Computed values

Calculations on tetragonal RhHg2 (P4/mmm) with DFT (PBE) yield a formation energy from the elements of -0.02 eV per atom. When it is measured, the formation enthalpy is -13.6 kcal/mol (vapour pressure).
Calculations on orthorhombic K2Se (Pnma) with r2SCAN+rVV10 yield a crystal density of 2.62 g/cm^3, a ΔE vs. competing phases of -170 meV atom⁻¹ and an E_coh of 2.80 eV per atom. Experiment gives K2Se (C1 type, Fm-3m) a density of 2.251 g/cm³. Experiment gives K2Se (Fm-3m) a cohesive energy of 2.7 eV per atom (heats of formation).
With PBE0@PBE, we obtain for rhombohedral CsSbF6 (R-3) a theoretical direct gap Eg,dir of 8.444 eV.
Calculations on tetragonal TlInSe2 (I4/mcm) with DFT (PBEsol) yield a formation energy from the elements of -0.49 eV per atom.